PdRhTe2 in Pmma was studied in r²SCAN, where its conventional cell volume (8 atoms) equals 167.7 Å³.